| Crystal | Space group | Case | Functional | Remark | Result |
|---|---|---|---|---|---|
| ordered Mg0.5Cd0.5Se (100) | P-4m2, No. 115 | - | r²SCAN+rVV10 | from the mean of two faces 0.3 eV apart | surface EA (semi-local DFT) 4.24 eV; surface IE (semilocal DFT) 6.27 eV |
| FrKCuAuTe2 | P3m1 | - | PET-MAD-S 1.6 (machine-learned potential) | - | single-crystal elastic constant C44 11.26 GPa; Poisson's ratio ν_H in the Hill approximation 0.281; v_L (polycrystal) 2.735 km s⁻¹; polycrystalline shear wave velocity 1.508 km s⁻¹; Debye temperature from elastic constants 155.2 K |
| LaHfTaO6 | P-31c | at 300 K | DFT-r2SCAN | - | cubic anharmonic force as a percentage of the harmonic force at classical thermal displacements 14; percent of heat-carrying phonon scattering due to four-phonon processes 5; percentage of lattice thermal conductivity from wave-like tunnelling 9 |
| RbNaBi2O4 | C2, No. 5 | - | DFT-r2SCAN | - | valence-band hole effective mass at an angle of 10° to c 0.92 m0; hole mass along the b-axis 3.3 m0; hole effective mass at 10 degrees from the direction perpendicular to the bc plane 7.2 m0 |
| MnSiPO | Pmc21 | - | DFT-r2SCAN | - | 11 component of the elastic stiffness tensor in Voigt notation 136 GPa; 12 component of the elastic stiffness tensor in Voigt notation 37.2 GPa; 13 component of the elastic stiffness tensor in Voigt notation 18.7 GPa; 22 component of the elastic stiffness tensor in Voigt notation 125 GPa; 23 component of the elastic stiffness tensor in Voigt notation 28.1 GPa; 33 component of the elastic stiffness tensor in Voigt notation 117 GPa |
| Mn0.5Co0.5B | Pnma, No. 62 | configurationally random alloy | DFT-r2SCAN | - | mixing energy 49.9 meV atom⁻¹; symmetric Margules parameter W 0.399 eV per shared site; net spin magnetic moment per atom 0.58 μ_B/atom; crystal density 7.04 g/cm^3; volume in excess of the Vegard's law prediction 0.7 % |
| PaCoGeH | P-6m2, No. 187 | - | DFT-r2SCAN | - | nearest-neighbour Co–H distance 1.83 Å; nearest-neighbour Co–Ge distance 2.41 Å; nearest-neighbour Pa–H distance 2.41 Å |
| Tm2CrS4 | Pca21, No. 29 | - | DFT-r2SCAN | - | net magnetisation without the 4f contribution 0.00 μB per formula unit |